First-principles data

Task: estimate the SCAN result for In4Ba5Te4S7 in Imm2.
Answer: unit cell volume (Z = 2) 1285 Å³

Task: estimate the MACE-MPA-0 (machine-learned potential) result for Sn2Ni3Ag2 in Cm.
Answer: unit cell volume 240.9 Å³, number of atoms in the cell 14 and volume per atom 17.20 Å³

Task: estimate the r²SCAN result for Al3BC in P3m1.
Answer: unit cell volume (Z = 1) 61.45 Å³

Task: estimate the rev-vdW-DF2 result for Ge4SSe2Te in Pm.
Answer: unit cell volume (8 atoms) 192.9 Å³